Within r²SCAN, ordered Ba$_{0.5}$Ca$_{0.5}$S (space group R-3m) is found to have a unit cell volume (hexagonal axes) of 334.7 Å³ and a number of atoms in the cell of 12.
AlBiSb$_{2}$ (space group P-4m2) was studied in GGA-PBEsol, where its unit cell volume (4 atoms) equals 141.6 Å³ and its volume per atom equals 35.39 Å³.
Within CHGNet 0.3.0 (machine-learned potential), VNb$_{2}$N$_{3}$ (space group Cm) is found to have a unit cell volume (12 atoms) of 123.9 Å³.
CdSe (space group P63/mmc) was studied in GGA-PBEsol, where its unit cell volume equals 90.85 Å³ and its number of formula units Z equals 2.